## lanthanum tantalum oxynitride [Fmmm, #69]
DFT (r2SCAN) results
modulus of volume elasticity: 226 GPa

## pyrochlore Hg2Ni2SF6
r²SCAN+U results
modulus of volume elasticity: 104 GPa